Simulation summary

PBEsol predicts that neutral Mn_Ag in Ag1 Mn1 Se2 in P-3m1, no. 164 (simulation box of 36 atoms) has an electronic density of states near the Fermi level (within about 0.4 eV) of 0.529 states/eV per atom, a spin polarisation near the Fermi level of 30.29 %, a total magnetic moment per cell of 41.22 μ_B and a highest spin moment of any atom of 4.271 μ_B. r²SCAN gives Au substituting for Cu (site 2 of 3) in Ca2MgCu4Ga3 in C222 (1 in 12) an electronic density of states near the Fermi level (within about 0.4 eV) of 0.442 states/eV per atom. LDA predicts that neutral N_i in Ge1 Ti1 V1 in I4/mmm, no. 139 (simulation box of 30 atoms) has an electronic density of states near the Fermi level (within about 0.4 eV) of 0.564 states/eV per atom. r2SCAN+SOC gives MoW5Pt2 in C2/m an electronic density of states near the Fermi level (within about 0.4 eV) of 0.708 states/eV per atom.